Calculated properties

Ni1 Pt1 Se4 (P2/m) / r2SCAN+rVV10 / plasma frequency: 2.99 eV / Fermi-surface rms average of vF: 4.60 ×10⁵ m/s / ρλ: 27.3 ×10⁻¹⁶ Ω m² / plasma frequency along the direction where it is lowest: 2.78 eV / ωp,max: 3.21 eV / product of bulk resistivity and mean free path (ρ0λ) along the optimal axis: 23.2 ×10⁻¹⁶ Ω m²
BaAgAu2In (I-4m2) / r²SCAN / plasma frequency: 4.89 eV / Fermi-surface rms average of vF: 8.21 ×10⁵ m/s / ρλ: 17.3 ×10⁻¹⁶ Ω m² / plasma frequency along the direction where it is lowest: 4.33 eV / ωp,max: 5.15 eV / product of bulk resistivity and mean free path (ρ0λ) along the optimal axis: 15.6 ×10⁻¹⁶ Ω m²
Ti2CBi (R-3m) / r²SCAN / plasma frequency: 5.26 eV / Fermi-surface rms average of vF: 5.07 ×10⁵ m/s / ρλ: 10.1 ×10⁻¹⁶ Ω m² / plasma frequency along the direction where it is lowest: 3.05 eV / ωp,max: 6.07 eV / product of bulk resistivity and mean free path (ρ0λ) along the optimal axis: 7.85 ×10⁻¹⁶ Ω m²
B1 Co1 (Cmcm) / r²SCAN / plasma frequency: 3.39 eV / Fermi-surface rms average of vF: 3.38 ×10⁵ m/s / ρλ: 15.0 ×10⁻¹⁶ Ω m² / plasma frequency along the direction where it is lowest: 2.56 eV / ωp,max: 4.07 eV / product of bulk resistivity and mean free path (ρ0λ) along the optimal axis: 11.3 ×10⁻¹⁶ Ω m²
ordered Hf0.5Zr0.5Fe (Fm-3m) / r²SCAN / plasma frequency: 4.01 eV / Fermi-surface rms average of vF: 5.27 ×10⁵ m/s / ρλ: 16.9 ×10⁻¹⁶ Ω m²
Sc5PdAu4 (P4/mmm) / r²SCAN / plasma frequency: 5.40 eV / Fermi-surface rms average of vF: 5.99 ×10⁵ m/s / ρλ: 10.5 ×10⁻¹⁶ Ω m² / plasma frequency along the direction where it is lowest: 4.87 eV / ωp,max: 5.64 eV / product of bulk resistivity and mean free path (ρ0λ) along the optimal axis: 9.52 ×10⁻¹⁶ Ω m²
Ga1 Mg1 Zn6 (Pmm2) / r²SCAN / plasma frequency: 7.51 eV / Fermi-surface rms average of vF: 11.8 ×10⁵ m/s / ρλ: 10.9 ×10⁻¹⁶ Ω m² / plasma frequency along the direction where it is lowest: 6.70 eV / ωp,max: 8.22 eV / product of bulk resistivity and mean free path (ρ0λ) along the optimal axis: 9.40 ×10⁻¹⁶ Ω m²
Bi2 P2 Pt7 Zn1 (I4/mmm) / r²SCAN / plasma frequency: 4.32 eV / Fermi-surface rms average of vF: 4.96 ×10⁵ m/s / ρλ: 15.2 ×10⁻¹⁶ Ω m² / plasma frequency along the direction where it is lowest: 3.16 eV / ωp,max: 4.79 eV / product of bulk resistivity and mean free path (ρ0λ) along the optimal axis: 12.7 ×10⁻¹⁶ Ω m²
Zr2CuAs (Amm2) / r²SCAN / plasma frequency: 3.82 eV / Fermi-surface rms average of vF: 4.29 ×10⁵ m/s / ρλ: 14.5 ×10⁻¹⁶ Ω m² / plasma frequency along the direction where it is lowest: 3.13 eV / ωp,max: 4.75 eV / product of bulk resistivity and mean free path (ρ0λ) along the optimal axis: 9.07 ×10⁻¹⁶ Ω m²
Cu3Au-type Ag3Au / r²SCAN / plasma frequency: 8.52 eV / Fermi-surface rms average of vF: 13.9 ×10⁵ m/s / ρλ: 9.85 ×10⁻¹⁶ Ω m²
Ge2 Y3 (P4/mbm) / r²SCAN / plasma frequency: 2.32 eV / Fermi-surface rms average of vF: 3.02 ×10⁵ m/s / ρλ: 30.0 ×10⁻¹⁶ Ω m² / plasma frequency along the direction where it is lowest: 1.74 eV / ωp,max: 2.56 eV / product of bulk resistivity and mean free path (ρ0λ) along the optimal axis: 25.5 ×10⁻¹⁶ Ω m²
Au1 Pd1 Ti4 (P4/mmm) / r²SCAN / plasma frequency: 3.75 eV / Fermi-surface rms average of vF: 3.80 ×10⁵ m/s / ρλ: 14.2 ×10⁻¹⁶ Ω m² / plasma frequency along the direction where it is lowest: 2.90 eV / ωp,max: 4.11 eV / product of bulk resistivity and mean free path (ρ0λ) along the optimal axis: 12.3 ×10⁻¹⁶ Ω m²
NiPd6Au2 (C2/m) / r²SCAN / plasma frequency: 4.32 eV / Fermi-surface rms average of vF: 3.96 ×10⁵ m/s / ρλ: 14.9 ×10⁻¹⁶ Ω m² / plasma frequency along the direction where it is lowest: 3.97 eV / ωp,max: 4.87 eV / product of bulk resistivity and mean free path (ρ0λ) along the optimal axis: 12.7 ×10⁻¹⁶ Ω m²
Ga6 La1 Rh1 (P4/mmm) / r²SCAN / plasma frequency: 4.97 eV / Fermi-surface rms average of vF: 7.57 ×10⁵ m/s / ρλ: 15.7 ×10⁻¹⁶ Ω m² / plasma frequency along the direction where it is lowest: 4.11 eV / ωp,max: 5.35 eV / product of bulk resistivity and mean free path (ρ0λ) along the optimal axis: 13.4 ×10⁻¹⁶ Ω m²
C2 Ti1 V1 (P6_3/mmc) / r²SCAN / plasma frequency: 3.56 eV / Fermi-surface rms average of vF: 3.01 ×10⁵ m/s / ρλ: 13.7 ×10⁻¹⁶ Ω m² / plasma frequency along the direction where it is lowest: 3.36 eV / ωp,max: 3.94 eV / product of bulk resistivity and mean free path (ρ0λ) along the optimal axis: 13.6 ×10⁻¹⁶ Ω m²
Cr2PtN (Pmmn) / r²SCAN / plasma frequency: 2.96 eV / Fermi-surface rms average of vF: 3.27 ×10⁵ m/s / ρλ: 21.0 ×10⁻¹⁶ Ω m² / plasma frequency along the direction where it is lowest: 0.50 eV / ωp,max: 4.11 eV / product of bulk resistivity and mean free path (ρ0λ) along the optimal axis: 11.2 ×10⁻¹⁶ Ω m²
Ga5 Sc1 Zn1 (P4/mmm) / r²SCAN / plasma frequency: 6.40 eV / Fermi-surface rms average of vF: 9.52 ×10⁵ m/s / ρλ: 12.4 ×10⁻¹⁶ Ω m² / plasma frequency along the direction where it is lowest: 6.24 eV / ωp,max: 6.48 eV / product of bulk resistivity and mean free path (ρ0λ) along the optimal axis: 11.9 ×10⁻¹⁶ Ω m²
Co1 La1 Y3 (C2/m) / r²SCAN / plasma frequency: 1.92 eV / Fermi-surface rms average of vF: 2.26 ×10⁵ m/s / ρλ: 32.0 ×10⁻¹⁶ Ω m² / plasma frequency along the direction where it is lowest: 1.84 eV / ωp,max: 1.96 eV / product of bulk resistivity and mean free path (ρ0λ) along the optimal axis: 30.7 ×10⁻¹⁶ Ω m²
Bi1 Ca2 Pt4 Sn3 (P-4m2) / r²SCAN / plasma frequency: 4.62 eV / Fermi-surface rms average of vF: 6.74 ×10⁵ m/s / ρλ: 16.1 ×10⁻¹⁶ Ω m² / plasma frequency along the direction where it is lowest: 2.80 eV / ωp,max: 5.30 eV / product of bulk resistivity and mean free path (ρ0λ) along the optimal axis: 12.0 ×10⁻¹⁶ Ω m²
C3 Ga1 Ti6 (P2_1/m) / r²SCAN / plasma frequency: 2.04 eV / Fermi-surface rms average of vF: 2.12 ×10⁵ m/s / ρλ: 26.9 ×10⁻¹⁶ Ω m² / plasma frequency along the direction where it is lowest: 1.42 eV / ωp,max: 2.69 eV / product of bulk resistivity and mean free path (ρ0λ) along the optimal axis: 16.6 ×10⁻¹⁶ Ω m²
Al3 Gd1 (R-3m) / r²SCAN / plasma frequency: 3.44 eV / Fermi-surface rms average of vF: 5.25 ×10⁵ m/s / ρλ: 23.2 ×10⁻¹⁶ Ω m² / plasma frequency along the direction where it is lowest: 3.43 eV / ωp,max: 3.46 eV / product of bulk resistivity and mean free path (ρ0λ) along the optimal axis: 23.1 ×10⁻¹⁶ Ω m²
Au2 Sr1 Y1 (P4/mmm) / r²SCAN / plasma frequency: 5.14 eV / Fermi-surface rms average of vF: 5.82 ×10⁵ m/s / ρλ: 11.4 ×10⁻¹⁶ Ω m² / plasma frequency along the direction where it is lowest: 4.75 eV / ωp,max: 5.33 eV / product of bulk resistivity and mean free path (ρ0λ) along the optimal axis: 10.9 ×10⁻¹⁶ Ω m²
B1 Co1 N1 Sc1 (P4/nmm) / r²SCAN / plasma frequency: 3.16 eV / Fermi-surface rms average of vF: 3.96 ×10⁵ m/s / ρλ: 21.0 ×10⁻¹⁶ Ω m² / plasma frequency along the direction where it is lowest: 2.95 eV / ωp,max: 3.26 eV / product of bulk resistivity and mean free path (ρ0λ) along the optimal axis: 18.6 ×10⁻¹⁶ Ω m²
Al1 N2 Zr4 (Cmcm) / r²SCAN / plasma frequency: 3.19 eV / Fermi-surface rms average of vF: 4.11 ×10⁵ m/s / ρλ: 20.9 ×10⁻¹⁶ Ω m² / plasma frequency along the direction where it is lowest: 2.04 eV / ωp,max: 4.58 eV / product of bulk resistivity and mean free path (ρ0λ) along the optimal axis: 10.6 ×10⁻¹⁶ Ω m²